Calculated properties

Task: estimate the MACE-MPA-0 (machine-learned potential) result for Fe₃Co₂Ni₇ (Amm2).
Answer: conventional cell volume 268.7 Å³ and number of atoms in the cell 24

Task: estimate the DFT (PBEsol) result for CdZnTe₂ (P4̄m2).
Answer: conventional cell volume 248.2 Å³ and number of formula units Z 2

Q: What does r2SCAN meta-GGA give for orthorhombic perovskite LaGaO₃?
A: The conventional cell volume (20 atoms) is 236.4 Å³.

Task: estimate the HSE06 hybrid DFT result for Sc₄Pd₃In (R3̄m).
Answer: conventional cell volume (hexagonal axes, Z = 3) 458.4 Å³

Task: estimate the DFT (PBE) result for Li₃Sc₂AlAs₃I₃ (P31m).
Answer: conventional cell volume 300.8 Å³ and number of formula units Z 1

Task: estimate the HSE06 hybrid DFT result for anti-CdI2-type Ta₂C.
Answer: conventional cell volume (Z = 1) 41.21 Å³

Task: estimate the vdW-DF3-opt2 result for La6P4TeSe (C2/m).
Answer: conventional cell volume 679.4 Å³ and number of formula units Z 2

Task: estimate the DFT (PBE) result for wurtzite ZnTe (P63mc).
Answer: conventional cell volume (4 atoms) 117.2 Å³

Task: estimate the PET-OMat-S (machine-learned potential) result for CdSnAsSb (Cc).
Answer: conventional cell volume (16 atoms) 525.5 Å³ and volume per atom 32.85 Å³

Q: What does DFT-LDA give for LiTaSe₂ (P6̄m2)?
A: The conventional cell volume (Z = 1) is 70.52 Å³ and the volume per atom is 17.63 Å³.

Q: What does r2SCAN meta-GGA give for BaTi₁₀Tc₈Ge₂ (P4/nmm)?
A: The conventional cell volume is 740.0 Å³ and the number of atoms in the cell is 42.

Task: estimate the r2SCAN meta-GGA result for SmRhBi (Pnma).
Answer: conventional cell volume (12 atoms) 277.7 Å³